DFT results

crystal	symmetry	theory	result
orthorhombic SnMgPAs	I2₁2₁2₁, orthorhombic	PET-OMat-S (machine-learned potential)	volume of the conventional unit cell (16 atoms) 432.3 Å³
BaFe2O4	I-4	r²SCAN+U	cell volume V 242.1 Å³; number of formula units Z 2